formula; space group; method; remark; result
YPt3Ge; P4mm, no. 99; r²SCAN; metallic, and in good metals electrons carry most of the heat; "electronic thermal conductivity from the Wiedemann–Franz law at 300 K 40 W m-1 K-1; Pugh ratio (K/G) 2.49; P-wave velocity V_P 3.90 km s⁻¹; transverse sound velocity 2.00 km s⁻¹; Debye velocity 2.24 km s⁻¹; Debye temperature (Θ_D) 251 K; lower limit of lattice thermal conductivity 0.63 W m-1 K-1"
Ga3As2Sb; P3m1, no. 156; PET-OMat-S (machine-learned potential); -; atomic volume 25.9 Å³/atom